Simulation summary

HSE06 predicts that Te on Ta's site in amorphous Ta2O5 (mean over sites) (remark: this method failed its lab check; a learned potential made the glass) has a U_eff = E(q+1) + E(q−1) − 2E(q) at q = 0 of -1.26 eV.